## CuIn3Sb2Te2 (P-4m2), n-type conduction
r2SCAN with spin–orbit coupling results
remark: The undoped crystal's own electrons and holes change the coefficient by 10 μV/K or more up to 10¹⁸ per cm³ at 600 K and up to 10¹⁹ at 900 K, and the second set's often at heavier doping and lower temperature too. Those values hang on the gap, and on giving electrons and holes the same relaxation time. r2SCAN usually makes a gap too narrow
highest power factor normalised by the relaxation time at 600 K with a Seebeck coefficient of magnitude no less than 100 microvolts per K: 11 ×10¹⁰ W/(m K² s)

## LaYCu2O2Te2 (P4mm), hole transport
HSE06 with spin–orbit coupling results
largest ratio of power factor to scattering time at 300 K: 6.1 ×10¹⁰ W/(m K² s)
largest ratio of power factor to scattering time at 600 K: 22 ×10¹⁰ W/(m K² s)
largest ratio of power factor to scattering time at 900 K: 40 ×10¹⁰ W/(m K² s)

## Ca2VN3 (C2/c), n-type conduction
HSE06 with spin–orbit coupling results
largest ratio of power factor to scattering time at 300 K: 13 ×10¹⁰ W/(m K² s)
largest ratio of power factor to scattering time at 600 K: 22 ×10¹⁰ W/(m K² s)
largest ratio of power factor to scattering time at 900 K: 28 ×10¹⁰ W/(m K² s)

## 2H-LiNbS2 (P63/mmc), holes
HSE06 with spin–orbit coupling results
largest ratio of power factor to scattering time at 300 K: 4.7 ×10¹⁰ W/(m K² s)
largest ratio of power factor to scattering time at 900 K: 32 ×10¹⁰ W/(m K² s)

## RhTaO4 (I41md), hole transport
r2SCAN with spin–orbit coupling results
remark: The undoped crystal's own electrons and holes change the coefficient by 10 μV/K or more up to 10¹⁸ per cm³ at 900 K, and the second set's often at heavier doping and lower temperature too. Those values hang on the gap, and on giving electrons and holes the same relaxation time. r2SCAN usually makes a gap too narrow. HSE06 gives these bands a gap of 2.72 eV
largest ratio of power factor to scattering time at 300 K: 9.7 ×10¹⁰ W/(m K² s)
largest ratio of power factor to scattering time at 600 K: 21 ×10¹⁰ W/(m K² s)
largest ratio of power factor to scattering time at 900 K: 28 ×10¹⁰ W/(m K² s)

## vacancy-ordered double perovskite Cs2PdI6, hole transport
r2SCAN with spin–orbit coupling results
remark: The undoped crystal's own electrons and holes change the coefficient by 10 μV/K or more up to 10²⁰ per cm³ at 300 K, up to 10²⁰ at 600 K and up to 10²¹ at 900 K, and the second set's often at heavier doping and lower temperature too. Those values, of which some even have their sign reversed, hang on the gap, and on giving electrons and holes the same relaxation time. r2SCAN usually makes a gap too narrow. HSE06 gives these bands a gap of 0.40 eV
largest ratio of power factor to scattering time at 300 K: 17 ×10¹⁰ W/(m K² s)
largest ratio of power factor to scattering time at 600 K: 38 ×10¹⁰ W/(m K² s)
largest ratio of power factor to scattering time at 900 K: 35 ×10¹⁰ W/(m K² s)

## Ca5As4 (Cmce), hole transport
HSE06 with spin–orbit coupling results
largest ratio of power factor to scattering time at 300 K: 4.2 ×10¹⁰ W/(m K² s)
largest ratio of power factor to scattering time at 600 K: 9.9 ×10¹⁰ W/(m K² s)
largest ratio of power factor to scattering time at 900 K: 16 ×10¹⁰ W/(m K² s)

## Te4O9 (R-3), hole transport
r2SCAN with spin–orbit coupling results
largest ratio of power factor to scattering time at 300 K: 18 ×10¹⁰ W/(m K² s)
largest ratio of power factor to scattering time at 600 K: 26 ×10¹⁰ W/(m K² s)
largest ratio of power factor to scattering time at 900 K: 26 ×10¹⁰ W/(m K² s)